DFT results

MACE-MPA-0 (machine-learned potential) gives ZrTiV2Pd12 [I4/mmm] a unit cell volume of 492.5 Å³, a number of formula units Z of 2 and a volume per atom of 15.39 Å³.
r2SCAN meta-GGA predicts that Ta$_{2}$Pt [I4/mcm, No. 140] has a unit cell volume of 210.7 Å³ and a number of formula units Z of 4.
r2SCAN meta-GGA gives Au$_{5}$Sn$_{4}$Sb [R$\bar{3}$m, No. 166] a unit cell volume (hexagonal axes, Z = 3) of 691.2 Å³.
r²SCAN+D4 predicts that 2H-WS$_{2}$ has a unit cell volume (Z = 2) of 109.4 Å³.
DFT-LDA predicts that In$_{2}$TeP [Ama2, No. 40] has a unit cell volume (32 atoms) of 817.3 Å³.
PET-OMat-S (machine-learned potential) predicts that HfTiV$_{2}$O$_{8}$ [Cm, No. 8] has a unit cell volume of 296.0 Å³ and a number of formula units Z of 2.
r²SCAN+rVV10 gives ZnGe2Cl6 [C2/c] a unit cell volume of 940.0 Å³ and a number of atoms in the cell of 36.
r2SCAN meta-GGA predicts that MgF$_{2}$ [Pa$\bar{3}$, No. 205] has a unit cell volume of 118.9 Å³, a number of formula units Z of 4 and a volume per atom of 9.911 Å³.
DFT-LDA predicts that MnS [Fm$\bar{3}$m, No. 225] has a unit cell volume (8 atoms) of 110.5 Å³.
MACE-MPA-0 (machine-learned potential) predicts that BaFeCoAs2 [I-4m2] has a unit cell volume (Z = 2) of 197.7 Å³.
r²SCAN+D3 predicts that orthorhombic CuGeO$_{3}$ [Pmma, No. 51] has a unit cell volume of 117.8 Å³ and a number of atoms in the cell of 10.
r2SCAN meta-GGA predicts that Pb3HgTe4 [R3m] has a unit cell volume (hexagonal axes, 24 atoms) of 1048 Å³.
r2SCAN meta-GGA gives B2 RhSi a unit cell volume of 25.72 Å³, a number of atoms in the cell of 2 and a volume per atom of 12.86 Å³.
r2SCAN meta-GGA gives Ni5ZnTe2 [I4/mmm] a unit cell volume (Z = 2) of 270.4 Å³ and a volume per atom of 16.90 Å³.
PET-OMAD-S (machine-learned potential) predicts that Pb$_{3}$Hg$_{3}$SeTe$_{5}$ [Cm, No. 8] has a unit cell volume of 833.9 Å³, a number of formula units Z of 2 and a volume per atom of 34.75 Å³.
PET-MAD-S 1.6 (machine-learned potential) predicts that diamond-cubic Ge [Fd-3m] has a unit cell volume of 184.0 Å³ and a number of atoms in the cell of 8.
DFT (PBEsol) predicts that Ni$_{2}$Ru$_{3}$ [Immm, No. 71] has a unit cell volume (Z = 2) of 122.9 Å³.
DFT (PBEsol) gives Hf$_{3}$CdC$_{2}$ [P6$_{3}$/mmc, No. 194] a unit cell volume of 186.3 Å³ and a number of formula units Z of 2.
r2SCAN meta-GGA gives Sr2BiTaO6 [Amm2] a unit cell volume of 462.1 Å³ and a number of atoms in the cell of 20.
DFT-LDA gives 2H-CuScO2 [P63/mmc] a unit cell volume (Z = 2) of 97.15 Å³ and a volume per atom of 12.14 Å³.
rev-vdW-DF2 predicts that Zr$_{2}$STe$_{3}$ [P$\bar{3}$m1, No. 164] has a unit cell volume of 341.9 Å³ and a number of formula units Z of 2.
DFT (PBEsol) predicts that Ba$_{5}$Tl$_{3}$ [P6$_{3}$/mcm, No. 193] has a unit cell volume of 671.8 Å³, a number of atoms in the cell of 16 and a volume per atom of 41.99 Å³.
DFT-LDA gives Ta$_{3}$Ni$_{2}$Al$_{4}$ [C222, No. 21] a unit cell volume of 264.3 Å³ and a number of atoms in the cell of 18.
r²SCAN+U gives Ba$_{2}$SrCoV$_{2}$F$_{14}$ [C2/c, No. 15] a unit cell volume of 1125 Å³, a number of formula units Z of 4 and a volume per atom of 14.06 Å³.
MACE-MPA-0 (machine-learned potential) gives TaSbNbAsO$_{10}$ [Amm2, No. 38] a unit cell volume of 460.8 Å³, a number of formula units Z of 2 and a volume per atom of 16.46 Å³.
r²SCAN+D3(BJ) gives Hf$_{3}$ZrS$_{5}$Se$_{3}$ [P3m1, No. 156] a unit cell volume of 280.0 Å³ and a number of atoms in the cell of 12.
rVV10 predicts that WOBr$_{2}$I$_{2}$ [C2/m, No. 12] has a unit cell volume of 344.0 Å³ and a number of formula units Z of 2.
DFT (PBE) predicts that Mn$_{4}$InAlC$_{2}$ [P$\bar{6}$m2, No. 187] has a unit cell volume of 95.73 Å³, a number of formula units Z of 1 and a volume per atom of 11.97 Å³.
r²SCAN+rVV10 predicts that Tb$_{4}$O$_{3}$Cl$_{6}$ [P$\bar{3}$1m, No. 162] has a unit cell volume (26 atoms) of 580.1 Å³.
HSE06 hybrid DFT predicts that Ba$_{2}$CaMoO$_{6}$ [I4/m, No. 87] has a unit cell volume (Z = 2) of 293.4 Å³ and a volume per atom of 14.67 Å³.
PET-OMat-S (machine-learned potential) gives SrAu2ZnGa [I-4m2] a unit cell volume of 222.8 Å³ and a number of formula units Z of 2.
r2SCAN meta-GGA predicts that Ag$_{2}$CuAl [Imm2, No. 44] has a unit cell volume (Z = 2) of 120.9 Å³.